At the HSE06+SOC level, holes in AgPSe3F6 (space group C2/m, monoclinic) shows a Seebeck coefficient at 600 K and a carrier concentration of 1e+18 cm⁻³ of 731 μV K⁻¹, a Seebeck coefficient at 600 K and a carrier concentration of 1e+19 cm⁻³ of 533 μV K⁻¹, a Seebeck coefficient at 600 K and a carrier concentration of 1e+20 cm⁻³ of 337 μV K⁻¹ and a Seebeck coefficient at 600 K and a carrier concentration of 1e+21 cm⁻³ of 156 μV K⁻¹.
At the r²SCAN+rVV10 level, Cs2Pb2O3 (space group I2_13, cubic) shows a modulus of elasticity in shear of 10 GPa and a Young's modulus E of 26 GPa.
According to vdW-DF2, HfWCS (space group P-6m2, hexagonal) has an average DOS within approximately ±0.2 eV of the Fermi level of 0.521 states/eV per atom.
According to r²SCAN+rVV10, Sr3Ag2Bi3 (space group Cmcm, orthorhombic) has an avg. Bader vol. (Sr) of 21.7 Å3, an avg. Bader vol. (Ag) of 27.0 Å3 and an avg. Bader vol. (Bi) of 42.6 Å3.
According to HSE, Ag2Al3 (space group I4/mmm, tetragonal) has an average DOS within approximately ±0.2 eV of the Fermi level of 0.223 states/eV per atom.
According to r²SCAN, the (110) surface of TlNi4O8 (space group I4/m) (remark: perhaps lowered by a distortion) has an E_surf of 0.70 J/m^2.
At the HSE06+SOC level, holes in Li2P2S6 (space group C2/m, monoclinic) shows a max. power factor/τ (T = 300 K) of 15 ×10¹⁰ W/(m K² s), a max. power factor/τ (T = 600 K) of 35 ×10¹⁰ W/(m K² s) and a max. power factor/τ (T = 900 K) of 47 ×10¹⁰ W/(m K² s).
According to r²SCAN, Ti4C3Sb (space group P6_3/mmc, hexagonal) has a N(E_F) of 0.27 per eV per atom.
According to r²SCAN, Chevrel-phase NdMo6Se8 has a mean atomic volume of 21.0 Å3/atom.
According to r²SCAN+rVV10, amorphous zinc indium tin gallium oxide (In/(Zn+In+Sn+Ga) = 0.22, Sn/(Zn+In+Sn+Ga) = 0.12, Ga/(Zn+In+Sn+Ga) = 0.07) (remark: a learned potential made the glass) has a mass density ρ_m of 5.998 g/cm^3, an elastic modulus of 97.747 GPa, an avg. CN of cations of 4.661, an average bond distance of 2.029 angstrom and a ΔE_f of -1.667 eV/atom.
According to r²SCAN+SOC, holes in InAlSb2 (space group I-42d, tetragonal) (remark: The undoped crystal's own electrons and holes change the coefficient by 10 μV/K or more up to 10¹⁸ per cm³ at 900 K, and the second set's often at heavier doping and lower temperature too. Those values hang on the gap, and on giving electrons and holes the same relaxation time. r2SCAN usually makes a gap too narrow. HSE06 gives these bands a gap of 1.15 eV) has a max. power factor/τ (T = 300 K) of 4.9 ×10¹⁰ W/(m K² s), a max. power factor/τ (T = 600 K) of 15 ×10¹⁰ W/(m K² s) and a max. power factor/τ (T = 900 K) of 32 ×10¹⁰ W/(m K² s).
According to r²SCAN, Cs2SiH6 (space group Fm-3m, cubic) has a lowest optical-branch frequency at the BZ center (negative for an imaginary mode) of 68.50 cm^-1.
According to r²SCAN, Al3O4F (space group Cc) has an energy above the convex hull of 74 meV/atom, an atomisation energy per atom of 6.21 eV/atom and a mass per unit volume of 3.81 g/cm^3.
At the r²SCAN level, a (001) slab of CaSc4O6 (space group Cmcm, orthorhombic) shows a vacuum work function of 2.88 eV.
According to r²SCAN, RbNdMo2O8 (space group Pbcn) (remark: 4f levels left out) has an energy above the convex hull of 0.0 meV/atom and a mass per unit volume of 4.47 g/cm^3.
At the MACE-MPA-0+D3(BJ) (machine-learned potential) level, BiAsSe3 (space group R3m, rhombohedral) (remark: without LO-TO splitting) shows a highest optical phonon frequency at Γ of 226 cm^-1.